HSE gives FeCo3Pd3(010) surface in Imm2 (5.3 Å slab) (remark: doubtful: the run may have ended in a false, metastable or unconverged electronic or spin state) an electronic density of states near the Fermi level (within about 0.2 eV) of 0.299 states/eV per atom, a degree of spin polarisation around EF of -18.42 % and a max. atomic spin moment ms of 3.399 μB.
r²SCAN gives TaCuGe in Pnma an average volume per atom of 14.6 Å3/atom.